First-principles data

A (110) slab of Ir₃Pt (P4/mmm) (t_film = 7.7 Å) was studied in HSE06 (remark: doubtful: it includes the strain energy of another functional's geometry), where its surface energy γ equals 3.04 J/m².
Within r2SCAN, a (21-30) slab of Nb₉O (P-3m1) is found to have a surface energy γ of 2.25 J/m².
Within r2SCAN, a (01-11) slab of SrMgZnSb₂ (P3m1) is found to have a surface energy γ of 0.38 J/m².
A (0001) slab of NaHfS₂ (P6₃/mmc) was studied in r2SCAN, where its surface energy γ equals 0.59 J/m².
The (201) surface of Mg2Pd5Al (Pbam) was studied in r2SCAN, where its surface energy γ equals 1.49 J/m².
The (121) surface of BeCdGe2P4 (I-4) was studied in r2SCAN, where its surface energy γ equals 0.84 J/m².
A (10-11) slab of In₂Sb₂Te₃ (R-3m) was studied in r2SCAN+rVV10, where its surface energy γ equals 0.46 J/m².
A (01-12) slab of Mn₂Co₃Al (P-3m1) was studied in r2SCAN, where its surface energy γ equals 2.33 J/m².
Within vdW-DF-cx, a (001) slab of CrBr₂ (chromium(II) bromide) (P4₂/mnm) (t_film = 3.7 Å) (remark: doubtful: it includes the strain energy of another functional's geometry) is found to have a surface energy γ of 0.38 J/m².
Within MACE-MPA-0+D3(BJ) (machine-learned potential), a (010) slab of double perovskite Ca₂ScSbO₆ (t_film = 8.5 Å) is found to have a surface energy γ of 1.68 J/m².
A (010) slab of CdBeTe₂ (Pmc2₁) (Cd-terminated, with Te beneath) was studied in r2SCAN+rVV10, where its surface energy γ equals 0.45 J/m².
A (011) slab of C₂F₄ (tetrafluoroethylene) (P2₁/c) was studied in r2SCAN+rVV10, where its surface energy γ equals 0.11 J/m².
The (110) surface of YB6 (Pm-3m) (5.8 Å film) was studied in MACE-MPA-0 (machine-learned potential), where its surface energy γ equals 2.17 J/m².
The (010) surface of BaIr2Si9 (C2/c) (ending in half a plane of Si over Ba) was studied in r2SCAN, where its surface energy γ equals 1.26 J/m².
A (100) slab of YCoAl₂ (Cmcm) (YCoAl₂-terminated, with YCoAl₂ beneath) was studied in r2SCAN, where its surface energy γ equals 1.81 J/m².
A (111) slab of FeCo (Fd-3m) was studied in r2SCAN, where its surface energy γ equals 2.65 J/m².